At the DFT-r2SCAN level, ThTi2N4 (space group Pnma) shows a volume of the conventional unit cell (28 atoms) of 383.9 Å³.

According to MS2, MoPt2-type VPt2 has a unit-cell volume of 85.68 Å³ and a number of formula units Z of 2.

At the r2SCAN+U level, Ni2ThO4 (space group P4/nmm) shows a conventional cell volume of 163.9 Å³, a number of atoms in the cell of 14 and a volume per atom of 11.71 Å³.

At the r2SCAN+U level, Mg1 Mo1 O6 Y2 (space group #59) shows a conventional cell volume of 263.6 Å³ and a number of formula units Z of 2.